{"formula": "cadmium iodide (CdI2)", "case": "neutral iodine vacancy in a sheet, 36-atom simulation cell", "xc": "r²SCAN", "height between the outermost atoms [Å]": 3.613, "mean outward shift of the defect site's first shell of neighbours [Å]": 0.359, "largest shift of a host atom [Å]": 0.360}